crystal  space group  system  functional  magnetic moment [Bohr magnetons per atom]
Na2H(BH4)  R3m, no. 160  -  r2SCAN meta-GGA  0.0
Fe2Al  -  film, in (0001) orientation,, ~10 Å thick ({111} of the parent cubic lattice)  optB86b-vdW  1.4